First-principles data

La₅OSn₃ (space group I4/mcm) by r²SCAN -> occupation n_5p per Sn atom 3.0, occupied Sn 5p band center relative to the Fermi level -1.68 eV, occupation n_2p per O atom 4.6, occupied O 2p band center relative to the Fermi level -5.32 eV